Simulation summary

Task: estimate the r2SCAN+rVV10 result for a disordered solid solution of MoSe<sub>0.733</sub>Te<sub>1.267</sub> in No. 194.
Answer: ΔE<sub>mix</sub> 14.1 meV per atom, interaction parameter of mixing Ω<sub>mix</sub> 0.091 eV per shared site, ρ 7.26 g/cm³ and volume in excess of the Vegard's law prediction 1.2 %

Task: estimate the r²SCAN result for a disordered solid solution of BaCaCuO<sub>3</sub> in No. 71.
Answer: ΔE<sub>mix</sub> 55.0 meV per atom, interaction parameter of mixing Ω<sub>mix</sub> 0.660 eV per shared site, net spin moment m<sub>s</sub> 0.00 μ_B/atom, ρ 5.41 g/cm³ and volume in excess of the Vegard's law prediction 1.3 %

Task: estimate the r2SCAN+rVV10 result for a disordered solid solution of Cd<sub>0.375</sub>Mg<sub>0.625</sub>GeAs<sub>2</sub> in No. 122.
Answer: ΔE<sub>mix</sub> -0.3 meV per atom, interaction parameter of mixing Ω<sub>mix</sub> -0.005 eV per shared site, ρ 4.72 g/cm³ and volume in excess of the Vegard's law prediction 0.0 %

Task: estimate the r2SCAN+rVV10 result for a random alloy of Cd0.75Pd0.25Se in P63mc (remark: The cell didn't keep the structure that is given, since its atoms moved up to 1.1 Å from their sites and it was strained by 6%, so its values are those of a distorted form).
Answer: ΔE<sub>mix</sub> 78.0 meV per atom, interaction parameter of mixing Ω<sub>mix</sub> 0.832 eV per shared site, net spin moment m<sub>s</sub> 0.00 μ_B/atom, ρ 6.11 g/cm³ and volume in excess of the Vegard's law prediction -2.4 %

Q: What does r2SCAN+rVV10 give for a disordered solid solution of Ca<sub>1.5</sub>Sr<sub>0.5</sub>N in No. 166?
A: The ΔE<sub>mix</sub> is 8.0 meV per atom, the interaction parameter of mixing Ω<sub>mix</sub> is 0.064 eV per shared site, the ρ is 2.60 g/cm³ and the volume in excess of the Vegard's law prediction is 0.3 %.

Task: estimate the r²SCAN result for a random alloy of Pb0.738Ti0.262O2 in P42/mnm.
Answer: ΔE<sub>mix</sub> 36.9 meV per atom, interaction parameter of mixing Ω<sub>mix</sub> 0.572 eV per shared site, ρ 8.36 g/cm³ and volume in excess of the Vegard's law prediction 0.0 %